## 2H delafossite CuCrO2
HSE06 results
remark: other calculations of this phase find no net moment
net magnetic moment: 3.0 μB/formula unit

## As1 Fe1 Mn1 [P4/nmm]
r2SCAN results
net magnetic moment: 0.00 μB/formula unit

## In2 Ni1 O5 [R-3]
r²SCAN+U results
net magnetic moment: 0.00 μB/formula unit

## Ni2 Se4 V1 [C2/m]
r2SCAN results
net magnetic moment: 0.00 μB/formula unit